Computed values

BaZnGe<sub>3</sub> [I-4m2, No. 119] was studied in DFT-PBEsol, where its unit cell volume equals 225.3 Å³, its number of atoms in the cell equals 10 and its volume per atom equals 22.53 Å³.
Ag<sub>2</sub>MgSiSe<sub>4</sub> [I-4, No. 82] was studied in r²SCAN+rVV10, where its unit cell volume (16 atoms) equals 396.0 Å³.
WAgNi<sub>4</sub> [F-43m, No. 216] was studied in optB88-vdW, where its unit-cell volume equals 298.5 Å³ and its number of atoms in the cell equals 24.
Mo4SiC2P [P-6m2] was studied in DFT-r2SCAN, where its cell volume V (Z = 1) equals 102.1 Å³ and its volume per atom equals 12.77 Å³.
Within DFT (LDA), TlSe [Pm-3m] is found to have a volume of the conventional unit cell of 46.95 Å³ and a number of formula units Z of 1.
Within DFT-PBEsol, Ag<sub>2</sub>InGaSe<sub>4</sub> [I-4, No. 82] is found to have a volume of the conventional unit cell (16 atoms) of 412.2 Å³.
Within r²SCAN+rVV10, FrPbSb [C2/m, No. 12] is found to have a cell volume V (12 atoms) of 514.8 Å³.
AlAg [R-3m, No. 166] was studied in AM05, where its unit cell volume (hexagonal axes, 6 atoms) equals 97.46 Å³.
Within DFT-PBEsol, Al<sub>5</sub>N<sub>2</sub>P<sub>3</sub> [R3m, No. 160] is found to have a unit-cell volume (hexagonal axes) of 482.4 Å³, a number of atoms in the cell of 30 and a volume per atom of 16.08 Å³.
Sr3Ni4Cu2P6 [Immm] was studied in DFT-r2SCAN, where its cell volume equals 497.4 Å³ and its number of formula units Z equals 2.
Mg<sub>2</sub>OS [Pmmn, No. 59] was studied in DFT-r2SCAN, where its conventional cell volume equals 110.2 Å³ and its number of atoms in the cell equals 8.
Hf<sub>2</sub>ZrCo<sub>3</sub>Zn<sub>3</sub>In<sub>3</sub> [Imm2, No. 44] was studied in DFT-r2SCAN, where its cell volume V (Z = 2) equals 382.9 Å³.
HfVGe<sub>2</sub> [R-3m, No. 166] was studied in PET-OMat-S (machine-learned potential), where its unit cell volume (hexagonal axes) equals 213.3 Å³ and its number of atoms in the cell equals 12.
Within DFT-PBE, PbSnSSe [R3m, No. 160] is found to have a conventional cell volume (hexagonal axes) of 330.9 Å³ and a number of formula units Z of 3.
Within DFT-r2SCAN, HgTi<sub>2</sub>S<sub>4</sub> [P2/m, No. 10] is found to have a unit cell volume (14 atoms) of 355.5 Å³ and a volume per atom of 25.39 Å³.
Within DFT-r2SCAN, Ag<sub>3</sub>Al [Fm-3m, No. 225] is found to have a unit cell volume of 267.1 Å³ and a number of formula units Z of 4.
Within DFT-r2SCAN, AgCuSb<sub>2</sub>S<sub>4</sub> [P2<sub>1</sub>/m, No. 11] is found to have a volume of the conventional unit cell (Z = 2) of 359.0 Å³.
yttrium tetraboride [P4/mbm, No. 127] was studied in PET-OMat (a learned potential that was trained on PBE), at its own relaxed structure and not DFT's, where its unit cell volume (20 atoms) equals 202.8 Å³.
2H-gallium antimonide was studied in PET-OMAD-S (machine-learned potential), where its volume of the unit cell equals 114.0 Å³ and its number of formula units Z equals 2.
Zn<sub>2</sub>SSe [P-4m2, No. 115] was studied in DFT-PBE, where its cell volume V equals 87.02 Å³ and its number of formula units Z equals 1.
NiPt<sub>3</sub>Si<sub>4</sub>Ge<sub>4</sub> [P4/mmm, No. 123] was studied in DFT-PBEsol, where its unit cell volume (12 atoms) equals 195.0 Å³.
K<sub>4</sub>InBr<sub>5</sub> [I4/m, No. 87] was studied in DFT-r2SCAN, where its cell volume V (20 atoms) equals 723.7 Å³.
Within r²SCAN+rVV10, HfZrCu [P4/mmm, No. 123] is found to have a conventional cell volume of 112.3 Å³ and a number of atoms in the cell of 6.
Within DFT-r2SCAN, lithium oxychloride [Pm-3m, No. 221] is found to have a unit cell volume (Z = 1) of 58.25 Å³.
simple cubic bismuth was studied in BLYP, where its unit cell volume (1 atom) equals 38.00 Å³.
Within optB88-vdW, Ru<sub>2</sub>IrAg [Pmmm, No. 47] is found to have a unit cell volume (4 atoms) of 60.19 Å³.
Y<sub>5</sub>Au<sub>4</sub>Al [P4/mmm, No. 123] was studied in PET-OMat-S (machine-learned potential), where its cell volume equals 234.2 Å³ and its number of formula units Z equals 1.
Within DFT-r2SCAN, BeO [F-43m] is found to have a conventional cell volume (Z = 4) of 54.72 Å³ and a volume per atom of 6.840 Å³.
Within DFT-HSE06, double perovskite calcium magnesium tungstate is found to have a volume of the unit cell (20 atoms) of 231.4 Å³.
Within r²SCAN+rVV10, Rb<sub>2</sub>(NH<sub>2</sub>)Cl [Pmn2<sub>1</sub>, No. 31] is found to have a unit cell volume of 229.2 Å³ and a number of atoms in the cell of 12.
Within rSCAN, ScAlGa [Cmcm, No. 63] is found to have a volume of the unit cell (12 atoms) of 217.0 Å³.
trisodium hexafluoroaluminate [Fm-3m, No. 225] was studied in r²SCAN+rVV10, where its cell volume equals 479.6 Å³, its number of formula units Z equals 4 and its volume per atom equals 11.99 Å³.